## Zr2SnSi3 [C2221]
r2SCAN results
V/N: 18.2 A^3/atom

## monoclinic BiGaZr$_5$ [Pm]
r2SCAN results
remark: the magnetic order is undecided
site magnetic moment (max.): 0.23 Bohr magnetons
saturation magnetic polarisation J$_s$: 0.01 T
abs((N_↑ − N_↓)/(N_↑ + N_↓)) at E$_F$: 2 %
FM stabilisation energy against the most favourable competing order: 0.0 meV per magnetic atom

## monoclinic ordered NbAs$_{0.5}$P$_{0.5}$ [Pc]
vdW-DF3-opt1 results
V/N: 16.6 A^3/atom

## monoclinic IrNiNa$_2$O$_4$ [P2/m]
r2SCAN+U results
Ni-projected spin moment magnitude from a calculation with spin-orbit coupling: 1.64 Bohr magnetons
Ir-projected spin moment magnitude from a calculation with spin-orbit coupling: 0.35 Bohr magnetons

## wurtzite-derived Mg2SbN3 [Cmc21]
r2SCAN results
pressure dependence ∂ν$_i$/∂P of the highest-frequency vibration: 5.7 cm-1/GPa
Grüneisen parameter γ$_i$ of the highest-wavenumber mode: 0.96
smallest Gruneisen parameter of phonon modes at 50 cm-1 and above: -0.1
K$_0$: 125 GPa

## trigonal Ga$_2$Pd$_2$MgLa [P-3m1]
r2SCAN results
ε″ (interband, 0.5 eV): 57
ε″ (interband, 0.75 eV): 41
ε″ (interband, 1 eV): 27
ε″ (interband, 1.25 eV): 19
ε″ (interband, 1.5 eV): 21
ε″ (interband, 2 eV): 14

## TeSeO4 [Cc]
r2SCAN results
powder d$_{eff}$: 5.23 pm/V
d$_{max}$ for E(2ω) ∥ E(ω): 9.68 pm/V
Miller's delta: 0.141 pm/V

## hexagonal AlPt$_2$Ca [P6$_3$/mmc]
r2SCAN results
unscreened free-carrier plasma energy ħω_p: 5.64 eV
lowest principal unscreened plasma frequency: 5.25 eV
first (lowest) plasmon energy: 12.02 eV
plasmonic quality factor −ε$_1$/ε$_2$ at 633 nm: 0.61
percentage of solar radiation absorbed by an opaque slab: 34 %
luminous transmittance of a 10 nm thick film: 42 %

## cubic SnRuMnCr [F-43m]
r2SCAN results
Cr 3d partial density of states at the Fermi level per eV per Cr atom: 0.49
Mn 3d partial density of states at the Fermi level per eV per Mn atom: 0.19
Ru 4d partial density of states at the Fermi level per eV per Ru atom: 0.54
Sn 5s partial density of states at the Fermi level per eV per Sn atom: 0.021
Sn 5p partial density of states at the Fermi level per eV per Sn atom: 0.19

## CeIrSb [Pnma]
r2SCAN results
single-crystal elastic constant C44: 53.0 GPa
single-crystal elastic constant C55: 50.9 GPa
single-crystal elastic constant C66: 44.3 GPa

## tetragonal TiFeO$_4$ [I-4m2]
r2SCAN+U results
Fe–O nearest-neighbor distance: 1.92 Å
Ti–O nearest-neighbor distance: 1.94 Å

## trigonal Ga$_4$In$_2$O$_9$ [P-3c1]
Boltzmann equation in r2SCAN results
off-diagonal fraction κ$_{OD}$/κ$_L$ at room temperature (BTE, r2SCAN): 10.03 %
r2SCAN Boltzmann-transport lattice thermal conductivity anisotropy (highest/lowest direction) at room temperature: 1.37
r2SCAN phonon thermal conductivity κ$_{ph}$ in the direction of poorest heat conduction at room temperature: 6.30 W/(m·K)
mean relative phonon linewidth at room temperature (BTE, r2SCAN): 2.33 %
orientation-averaged phonon thermal conductivity at room temperature from r²SCAN Boltzmann transport calculations: 7.12 W/(m·K)

## Cd2Zn2Te3Se [C2]
r2SCAN+rVV10 and r2SCAN results
remark: signs depend on the cell's orientation
piezoelectric constant d34: 1.6 pC/N
piezoelectric constant d36: 1.4 pC/N

## tetragonal VTl$_2$F$_5$ [P4/mmm], gap: own, wavelength: 193, thickness: 500
r2SCAN with independent particles and r2SCAN's gap, at long wavelengths results
long-wavelength refractive index (IPA): 1.78
IPA birefringence Δn(0) in the static limit: 0.010

## monoclinic Ru$_6$Mn$_3$CrNb$_2$ [C2/m]
PBEsol+DMFT results
largest screened d-shell local moment in the paramagnetic phase: 3.383 Bohr magnetons
max. instantaneous d moment: 3.595 Bohr magnetons

## PuB2O6 [C2]
r2SCAN+rVV10 results
enthalpy of formation: -2.66 eV/atom

## hexagonal V [P6/mmm]
LDA results
density of states N(E) averaged over approximately E$_F$ ± 0.2 eV: 1.120 states/eV per atom
mean magnitude of the group velocity on the Fermi surface: 3.801 10⁵ m/s

## monoclinic RhLi$_4$SbO$_6$ [C2]
r2SCAN + SOC results
spin splitting ΔE$_{VB}$: 15 meV
α (VB spin splitting): 0.12 eV Å
spin splitting Δ$_{CB}$: 16 meV

## NbBeSi [Pnma]
r2SCAN results
L* value: 77
CIE 1976 a* coordinate: 1
b*: 3
CIE 1976 a,b chroma: 3

## monoclinic YK$_3$F$_7$ [Cm]
HSE06 results
calculated bandgap: 0.00 eV

## Ni3InSnS2 [R-3m], Zn substituting for In, 1 in 4
PBEsol results
density of states N(E) averaged over approximately E$_F$ ± 0.4 eV: 0.470 states/eV per atom

## monoclinic HoNdK$_2$Te$_4$ [P2/m]
HSE06 results
remark: 4f levels left out
calculated bandgap: 1.86 eV

## triclinic C$_{26}$H$_8$F$_2$N$_4$S$_4$ [P-1]
r2SCAN+rVV10 results
single-crystal elastic constant C11: 35.7 GPa
single-crystal elastic constant C12: 7.2 GPa
single-crystal elastic constant C13: 10.6 GPa
single-crystal elastic constant C22: 22.7 GPa
single-crystal elastic constant C23: 13.2 GPa
single-crystal elastic constant C33: 33.3 GPa

## Ti3Rh2In3 [P-62m]
Meep, on r2SCAN results
wire grid polarizer contrast ratio at 365 nm: 37.5 dB
pass-axis transmittance of the wire grid at 365 nm: 64 %

## In2AsP [I-42d]
r2SCAN+rVV10 results
In root mean square displacement (1D RMSD) at 0 K: 0.041 Å
As root mean square displacement (1D RMSD) at 0 K: 0.042 Å
P root mean square displacement (1D RMSD) at 0 K: 0.050 Å

## ZnK2CsF6 [P21/c, monoclinic]
r2SCAN results
saturation magnetic polarisation J$_s$: 0.064 T
spin polarization at the Fermi level: -100 %

## Zn(N3)2 [P21/c], electrons
HSE06 + SOC results
remark: The electrons are so heavy that they may hop rather than move in bands, which the calculation assumes
absolute Seebeck coefficient S(T = 600 K) at doping level N = 1e+18 cm⁻³: -756 uV/K
absolute Seebeck coefficient S(T = 600 K) at doping level N = 1e+19 cm⁻³: -558 uV/K
absolute Seebeck coefficient S(T = 600 K) at doping level N = 1e+20 cm⁻³: -359 uV/K
absolute Seebeck coefficient S(T = 600 K) at doping level N = 1e+21 cm⁻³: -154 uV/K

## trigonal GaRuCr [P3m1]
PBEsol results
remark: doubtful
v$_t$ (polycrystal): 2.707 km s⁻¹
θ$_D$ from elastic constants: 384.6 K

## Ag3BiSe4 [C2/m], neutral Ag vacancy, site 2a at 0 0 0, Ag-rich
r2SCAN results
formation enthalpy: 0.59 eV

## tetragonal PtCaSr$_2$Ba [P4/mmm]
r2SCAN results
DOS at the Fermi level (SOC included): 0.67 per eV per atom

## NiAl(110) in contact with K-terminated KMgF$_3$(001) (cubic perovskite structure)
r2SCAN+rVV10 results
remark: the interface didn't stay intact; this method failed a lab check: a work of adhesion's change between two substrates
ideal work of separation (W$_{sep}$): 0.34 J/m²
adhesion work (no more than twice the surface energy of the metal): 0.34 J/m²
θ$_c$: 146 deg

## C6H16MgO8 [P21/c]
r2SCAN+rVV10 results
electron DOS effective mass: 6.3 m0
effective DOS N$_c$ (T = 300 K): 4e+20 cm^-3
E$_{CB2}$ − E$_{CB1}$: 0.01 eV
effective mass (holes): 13 m0
m*$_{DOS}$,h: 20 m0
VB effective density of states at room temperature: 2.3e+21 cm^-3